Computed values

With GGA-PBEsol, we obtain for PdNi5Ge3 (space group Amm2) a unit cell dimension a of 3.009 Å, a lattice parameter b of 11.26 Å, a cell length c of 6.460 Å, a crystallographic density D_x of 9.377 g/cc and an average nearest-neighbor distance of 2.346 Å. Calculations on the point defect Co_Sc in Sc2CaO4 (space group Fd-3m) with HSE yield a (1−/2−) thermodynamic transition level above the valence band edge of 5.30 eV and a (1−/2−) thermodynamic transition level below the conduction band edge of 0.27 eV. With HSE, we obtain for MgSrSi (space group P4/nmm) a calculated energy gap of 0.0 eV. Calculations on Li on Sr's site in Sr3Ta6Si4O26 (space group P-62m) (in the growth that favours it most) with r2SCAN with HSE06 band edges (remark: further charges may be stable) yield a midgap formation energy of 0.71 eV.